| crystal | space group | case | method | remark | result |
|---|---|---|---|---|---|
| tetragonal NaZnVO4 | I-4, no. 82 | - | r2SCAN shifted to the HSE06 gap | - | optical absorption edge at 1 μm⁻¹ (direct transitions only) 5.10 eV; theoretical E_onset − Eg 0.22 eV; optical absorption edge at 10 μm⁻¹ (direct transitions only) 5.29 eV; optical absorption coefficient for vertical transitions at a wavelength of 589 nm 0.00 per μm; η_max of an ideal 0.5 μm thick solar cell (direct transitions only) 0.0 % |
| C3H6LiO7P | P-1 | - | r2SCAN+rVV10 | - | H 1s orbital occupancy per atom 0.5; band center ε_1s − E_VBM of occupied H states -6.60 eV; C 2p orbital occupancy per atom 2.5; band center ε_2p − E_VBM of occupied C states -4.78 eV; P 3p orbital occupancy per atom 1.1; band center ε_3p − E_VBM of occupied P states -5.49 eV |
| Sc6WO12 | R-3 | N on O's site, site 18f at 0.02 0.18 0.88, in the growth that favours it most | r2SCAN with HSE06 band edges | further charges may be stable | defect formation energy of the +3 charge state for EF at the valence band edge -2.37 eV; defect formation energy of the +2 charge state for EF at the valence band edge -0.39 eV; defect formation energy of the +1 charge state for EF at the valence band edge 1.53 eV; defect formation energy of the 0 charge state for EF at the valence band edge 2.90 eV; defect formation energy of the -1 charge state for EF at the valence band edge 4.29 eV |
| Rb3Ca2UTe6 | C2/m | - | r2SCAN+rVV10 | - | total magnetic moment per atom 0.00 μ_B/atom |
| orthorhombic Cd2ZnSe3 | Imm2, no. 44 | - | r2SCAN+rVV10 | - | mh* (∥ a) 0.38 m_0; effective hole mass along the crystallographic c axis 0.77 m_0; effective mass of holes in the b direction 1.5 m_0 |
| α-TeO2 | - | - | r2SCAN | - | thermal pressure slope ∂Pth/∂T along a at 300 K 2.0 MPa/K; temperature derivative of thermal pressure in the b direction at 300 K 2.0 MPa/K; thermal pressure coefficient along the c axis at 300 K 1.3 MPa/K |
| tetragonal Cs3CdCl5 | I4/mcm, no. 140 | - | r2SCAN+rVV10 shifted to the HSE06 gap | - | long-wavelength refractive index 1.66; electronic dielectric constant 2.76; n at 589 nm 1.68; long-wavelength birefringence 0.002; optical anisotropy Δn (589 nm) 0.002; Abbe number 44 |
| CdC4N2H4Cl2 | C2/m | H vacancy | r2SCAN+rVV10 with HSE06 band edges | - | (+/0) charge transition level above the VBM 2.50 eV; (+/0) charge transition level below the CBM 1.35 eV; (0/−) charge transition level above the VBM 3.54 eV; (0/−) charge transition level below the CBM 0.31 eV |